Task: estimate the r2SCAN result for Zr₅ZnBi₃ [P6₃/mcm, no. 193].
Answer: imaginary dielectric function ε2 (interband only) at 0.5 eV 61, imaginary dielectric function ε2 (interband only) at 0.75 eV 42, imaginary dielectric function ε2 (interband only) at 1 eV 36, imaginary dielectric function ε2 (interband only) at 1.25 eV 30, imaginary dielectric function ε2 (interband only) at 1.5 eV 26 and imaginary dielectric function ε2 (interband only) at 2 eV 19

Q: What does r2SCAN give for Ni₃Ru₂Ir₄ [C2/m, no. 12]?
A: The imaginary dielectric function ε2 (interband only) at 0.5 eV is 169, the imaginary dielectric function ε2 (interband only) at 0.75 eV is 109, the imaginary dielectric function ε2 (interband only) at 1 eV is 83, the imaginary dielectric function ε2 (interband only) at 1.25 eV is 70, the imaginary dielectric function ε2 (interband only) at 1.5 eV is 67 and the imaginary dielectric function ε2 (interband only) at 2 eV is 46.

Task: estimate the r2SCAN result for Ti8O2N3 [C2/m].
Answer: imaginary dielectric function ε2 (interband only) at 3 eV 12 and imaginary dielectric function ε2 (interband only) at 5 eV 5.8

Task: estimate the r2SCAN result for Sm₃Tl₅ [Cmcm, no. 63].
Answer: imaginary dielectric function ε2 (interband only) at 0.5 eV 66, imaginary dielectric function ε2 (interband only) at 0.75 eV 47, imaginary dielectric function ε2 (interband only) at 1 eV 42, imaginary dielectric function ε2 (interband only) at 1.25 eV 32, imaginary dielectric function ε2 (interband only) at 1.5 eV 28 and imaginary dielectric function ε2 (interband only) at 2 eV 21

Q: What does r2SCAN give for TiNb [P4/nmm]?
A: The imaginary dielectric function ε2 (interband only) at 0.5 eV is 109, the imaginary dielectric function ε2 (interband only) at 0.75 eV is 75, the imaginary dielectric function ε2 (interband only) at 1 eV is 54, the imaginary dielectric function ε2 (interband only) at 1.25 eV is 33, the imaginary dielectric function ε2 (interband only) at 1.5 eV is 22 and the imaginary dielectric function ε2 (interband only) at 2 eV is 15.

Q: What does r²SCAN+rVV10 give for Ni₅SnS₂ [I4/mmm, no. 139]?
A: The imaginary dielectric function ε2 (interband only) at 3 eV is 6.1 and the imaginary dielectric function ε2 (interband only) at 5 eV is 5.5.

Task: estimate the r2SCAN result for Ni₃Zn [I4/mmm, no. 139].
Answer: imaginary dielectric function ε2 (interband only) at 3 eV 8.9 and imaginary dielectric function ε2 (interband only) at 5 eV 7.4

Task: estimate the r²SCAN+rVV10 result for titanium tritelluride [P2₁/m, no. 11].
Answer: imaginary dielectric function ε2 (interband only) at 3 eV 18 and imaginary dielectric function ε2 (interband only) at 5 eV 5.2